Simulation summary

Task: estimate the r2SCAN meta-GGA result for cubic YbSiO<sub>3</sub> (Pm-3m, no. 221).
Answer: cell volume V (5 atoms) 46.85 Å³

Task: estimate the r2SCAN meta-GGA result for tetragonal HfMnIr<sub>2</sub>Co<sub>2</sub>Ga<sub>2</sub> (P-4m2, no. 115).
Answer: cell volume V (Z = 1) 110.6 Å³

Q: What does DFT-LDA give for tetragonal BaCaVO<sub>4</sub> (I4mm, no. 107)?
A: The cell volume V (14 atoms) is 178.9 Å³.

Q: What does r2SCAN meta-GGA give for orthorhombic Sc<sub>2</sub>HfAu<sub>3</sub> (Cmmm, no. 65)?
A: The cell volume V is 233.2 Å³, the number of formula units Z is 2 and the volume per atom is 19.43 Å³.

Task: estimate the r2SCAN meta-GGA result for MoPt3 (I4/mmm).
Answer: cell volume V (Z = 2) 121.3 Å³ and volume per atom 15.16 Å³

Q: What does r2SCAN meta-GGA give for Pd5B2 (C2/c)?
A: The cell volume V is 347.8 Å³ and the number of formula units Z is 4.

Task: estimate the r2SCAN meta-GGA result for SnGe3B12 (Imm2).
Answer: cell volume V (64 atoms) 708.5 Å³

Task: estimate the rVV10 result for trigonal Nb2ReS4Se2 (P3m1, no. 156).
Answer: cell volume V 187.1 Å³ and number of atoms in the cell 9

Task: estimate the r2SCAN+rVV10 result for trigonal ScTe (P-3m1, no. 164).
Answer: cell volume V 251.7 Å³ and number of formula units Z 5

Task: estimate the r2SCAN+D4 result for triclinic (PH<sub>3</sub>Cl<sub>2</sub>)(ICl) (P-1, no. 2).
Answer: cell volume V (16 atoms) 341.8 Å³ and volume per atom 21.36 Å³

Q: What does r2SCAN meta-GGA give for YC2 (C2/m)?
A: The cell volume V is 158.5 Å³ and the number of atoms in the cell is 12.

Task: estimate the DFT-LDA result for trigonal GaSbSSe<sub>2</sub> (P3m1, no. 156).
Answer: cell volume V 111.0 Å³ and number of atoms in the cell 5

Task: estimate the r2SCAN+rVV10 result for triclinic MoSiSe<sub>3</sub> (P-1, no. 2).
Answer: cell volume V (10 atoms) 224.6 Å³

Q: What does r2SCAN+U give for triclinic Fe<sub>12</sub>O<sub>13</sub> (P1, no. 1)?
A: The cell volume V (Z = 1) is 260.5 Å³.

Q: What does SevenNet-l3i5+D3(BJ) (machine-learned potential) give for delafossite AgAlO<sub>2</sub> (R-3m, no. 166)?
A: The cell volume V (hexagonal axes, 12 atoms) is 133.4 Å³.

Task: estimate the r2SCAN meta-GGA result for orthorhombic Lu<sub>2</sub>Ta<sub>3</sub>ReRu<sub>8</sub>OsSn<sub>5</sub> (Pmm2, no. 25).
Answer: cell volume V (20 atoms) 329.8 Å³

Q: What does r2SCAN meta-GGA give for Pt9Al2Ga (P-3m1)?
A: The cell volume V (Z = 1) is 177.4 Å³.

Task: estimate the r2SCAN+rVV10 result for monoclinic K<sub>2</sub>MoO<sub>2</sub>S<sub>2</sub> (C2/c, no. 15).
Answer: cell volume V (28 atoms) 628.6 Å³ and volume per atom 22.45 Å³

Task: estimate the r2SCAN meta-GGA result for tetragonal Zr<sub>2</sub>VAuN (P4/mmm, no. 123).
Answer: cell volume V (Z = 1) 79.31 Å³

Q: What does r2SCAN+D4 give for monoclinic (C<sub>3</sub>H<sub>6</sub>O)(Br<sub>2</sub>) (C2/c, no. 15)?
A: The cell volume V (48 atoms) is 637.0 Å³ and the volume per atom is 13.27 Å³.

Task: estimate the r2SCAN meta-GGA result for tetragonal NpRu<sub>2</sub>Ge<sub>2</sub> (I4/mmm, no. 139).
Answer: cell volume V 179.1 Å³ and number of atoms in the cell 10

Task: estimate the r2SCAN meta-GGA result for tetragonal La<sub>2</sub>Ir<sub>3</sub>PdSi<sub>4</sub> (P-4m2, no. 115).
Answer: cell volume V 178.3 Å³ and number of atoms in the cell 10

Q: What does GGA-PBEsol give for orthorhombic TaNb<sub>3</sub>P<sub>4</sub> (Pmm2, no. 25)?
A: The cell volume V (8 atoms) is 124.2 Å³ and the volume per atom is 15.53 Å³.

Q: What does r2SCAN meta-GGA give for rhombohedral Zr<sub>6</sub>SbN (R-3, no. 148)?
A: The cell volume V (hexagonal axes) is 490.8 Å³, the number of formula units Z is 3 and the volume per atom is 20.45 Å³.